Calculated properties

Crystal  Symmetry  Case  Method  Remark  Surface energy [J/m2]
Li5InSn intermetallic  R3m  (0001) surface  r2SCAN  -  0.58
manganese cobalt copper germanide MnCoCuGe2  Pmma  (1 0 1) surface  r2SCAN  -  1.48
Mo3NiB3  Cmcm  (001) surface, no spin  r2SCAN  -  3.35
zirconium titanium telluride Zr2TiTe6  C2/m  (1 0 -1) surface, Te-terminated, with Zr beneath  r2SCAN+rVV10  -  0.40
ordered Zr0.5Ti0.5As(11-20) surface  R3m  film thickness 7.3 Å  MS-B86bl  doubtful: it includes the strain energy of another functional's geometry  1.35
Cu2TeSe2(1 1 1) surface  C2  -  r2SCAN+rVV10  -  0.48
RbH3P2O6  P-1  (011) surface  r2SCAN+rVV10  -  0.34
Tc4Al3  I4/mmm  (001) surface  r2SCAN  -  1.58